* Pr2I6O18 (P2_1/c): r²SCAN conventional cell volume 816.9 Å³, number of formula units Z 2
* NaInSe2 (R-3m): r2SCAN+D3 conventional cell volume (hexagonal axes) 282.1 Å³, number of formula units Z 3, volume per atom 23.51 Å³
* Mg4S2SeTe (C2/m): LDA conventional cell volume 321.4 Å³, number of formula units Z 2, volume per atom 20.09 Å³
* Mg2Cd3O5 (R3m): SevenNet-0+D3(BJ) (machine-learned potential) conventional cell volume (hexagonal axes) 441.4 Å³, number of formula units Z 3
* MgTe2O5 (Pbcn): HSEsol conventional cell volume (32 atoms) 452.8 Å³
* Y2TeS (R3m): PET-MAD-S 1.6 (machine-learned potential) conventional cell volume (hexagonal axes) 300.9 Å³, number of atoms in the cell 12
* Cd2SrAs2 (P6_3/mmc): r2SCAN+rVV10 conventional cell volume (Z = 2) 257.1 Å³, volume per atom 25.71 Å³
* Al6Co5 (P-3m1): r²SCAN conventional cell volume 134.4 Å³, number of atoms in the cell 11, volume per atom 12.22 Å³
* AlCo (Cm): SevenNet-0 (machine-learned potential) conventional cell volume 146.1 Å³, number of formula units Z 6, volume per atom 12.18 Å³
* VSr3O5 (P4/ncc): HSE conventional cell volume 574.6 Å³, number of formula units Z 4
* Al3Pt2NiTh3 (P-62m): r²SCAN conventional cell volume (9 atoms) 188.1 Å³
* Rh2Pd2CsO8 (Cmcm): r²SCAN conventional cell volume (52 atoms) 916.2 Å³
* AgMo (P4/mmm): PET-OMat-S (machine-learned potential) conventional cell volume 32.71 Å³, number of atoms in the cell 2
* AlScN2 (C2/m): SevenNet-l3i5 (machine-learned potential) conventional cell volume (24 atoms) 243.6 Å³
* GaAgFr2F6 (Fm-3m): PET-MAD-S 1.6 (machine-learned potential) conventional cell volume (Z = 4) 727.4 Å³, volume per atom 18.18 Å³
* Cu2RbI3 (Cmcm): r2SCAN+rVV10 conventional cell volume (24 atoms) 801.1 Å³, volume per atom 33.38 Å³
* GaZn3Mg4 (P4/mmm): SevenNet-l3i5 (machine-learned potential) conventional cell volume 146.9 Å³, number of formula units Z 1
* AlHF2 (C2/c): r²SCAN conventional cell volume 163.5 Å³, number of formula units Z 4
* Cd2OS (P3m1): PBEsol+D3(BJ) conventional cell volume (Z = 1) 77.94 Å³
* NiLa2O4 (Cmce): GGA-PBEsol conventional cell volume (Z = 4) 362.5 Å³
* Nb2S3Se (P3m1): GFN1-xTB (tight binding) conventional cell volume 99.04 Å³, number of atoms in the cell 6
* Hg5Pd3Na (P6/mmm): r²SCAN conventional cell volume (Z = 2) 401.9 Å³, volume per atom 22.33 Å³
* In4Au3Ag5Mg2Ca2 (Cm): PET-OMat-S (machine-learned potential) conventional cell volume (Z = 2) 665.0 Å³
* FeMnTl3S4 (Cmm2): r²SCAN conventional cell volume 469.6 Å³, number of atoms in the cell 18
* AgPb2InS4 (P2/m): r2SCAN+rVV10 conventional cell volume 181.2 Å³, number of formula units Z 1, volume per atom 22.65 Å³
* AlCu3Ni4 (I4/mmm): GGA-PBEsol conventional cell volume (16 atoms) 175.6 Å³, volume per atom 10.97 Å³
* SnHfO4 (Cmmm): GGA-PBEsol conventional cell volume 148.3 Å³, number of formula units Z 2, volume per atom 12.36 Å³
* CdCu2Cl4 (I-42m): GGA-PBEsol conventional cell volume 313.7 Å³, number of formula units Z 2
* TaNbP2 (P3m1): PET-MAD-S 1.6 (machine-learned potential) conventional cell volume 155.5 Å³, number of atoms in the cell 8, volume per atom 19.43 Å³
* Zn5RuSc6 (Cmmm): r²SCAN conventional cell volume (24 atoms) 433.7 Å³, volume per atom 18.07 Å³
* In4GaP4Bi (Imm2): HSE conventional cell volume (20 atoms) 533.9 Å³
* Ti2CoNi3Al10 (Amm2): MACE-MPA-0 (machine-learned potential) conventional cell volume 442.4 Å³, number of formula units Z 2